First-principles data

Task: estimate the r2SCAN result for Mg7Si8O22(O2) [C2/m].
Answer: mean phonon frequency (Mg) 328 cm-1, mean phonon frequency (Si) 601 cm-1 and mean phonon frequency (O) 520 cm-1

Q: What does r2SCAN give for Nb3V8Al [P3m1]?
A: The states at the Fermi level is 1.11 per eV per atom.

Q: What does r2SCAN give for Cu2SiSe3 [P21/c] (-1.5% biaxial strain in the (001) plane)?
A: The calculated smallest direct gap is 1.208 eV.

Task: estimate the r2SCAN result for CrPdAu6 [P4/mmm].
Answer: bulk modulus 148 GPa